Calculated properties

| formula | symmetry | method | result |
|---|---|---|---|
| Ti6NiBi2 | P-62m, hexagonal | PET-OMat-S (machine-learned potential) | unit cell volume 167.3 Å³; number of formula units Z 1 |
| CsLaTa2O6 | Fm-3m, cubic | optB88-vdW | volume of the unit cell (40 atoms) 549.5 Å³; volume per atom 13.74 Å³ |
| Sr2Cu2HgO2Se2 | I4/mmm, tetragonal | MACE-MPA-0 (machine-learned potential) | volume of the conventional unit cell 345.8 Å³; number of formula units Z 2; volume per atom 19.21 Å³ |
| ZnGa8 | I4/mmm | r2SCAN | cell volume V 321.5 Å³; number of formula units Z 2 |
| SrCd2Au2Al2 | R-3m, rhombohedral | HISS | cell volume (hexagonal axes) 473.6 Å³; number of formula units Z 3 |
| rock-salt scandium(III) nitride | Fm-3m, cubic | WC | cell volume 89.43 Å³; number of formula units Z 4 |
| Zr2BN | R-3m, rhombohedral | r2SCAN+rVV10 | conventional cell volume (hexagonal axes) 310.3 Å³; number of formula units Z 6 |
| Rb3Cu2PdF9 | C2, monoclinic | r2SCAN+U | cell volume V 437.1 Å³; number of atoms in the cell 30 |
| Hf2MoRu | P4/mmm, tetragonal | LDA | volume of the conventional unit cell 66.29 Å³; number of atoms in the cell 4 |
| Rb2AgCeBr6 | P21/c, monoclinic | r2SCAN+U | unit cell volume 708.8 Å³; number of atoms in the cell 20 |
| In3AlP2As2 | P3m1, trigonal | r2SCAN | cell volume 205.3 Å³; number of atoms in the cell 8; volume per atom 25.67 Å³ |
| InGa2AuP4 | P-42m, tetragonal | PBEsol | cell volume V (Z = 1) 171.4 Å³ |
| silver bismuth sulphide (AgBiS2) | Fd-3m, cubic | PBEsol | conventional cell volume (Z = 16) 1365 Å³; volume per atom 21.33 Å³ |
| LuInV2O8 | I-4m2 | CHGNet 0.3.0 (machine-learned potential) | unit cell volume 312.2 Å³; number of formula units Z 2 |
| Li2SbNbO6 | R-3, rhombohedral | r2SCAN+rVV10 | unit cell volume (hexagonal axes) 315.3 Å³; number of formula units Z 3; volume per atom 10.51 Å³ |
| In7Pb2 | P-31m, trigonal | HSE12s | cell volume V (9 atoms) 249.9 Å³; volume per atom 27.77 Å³ |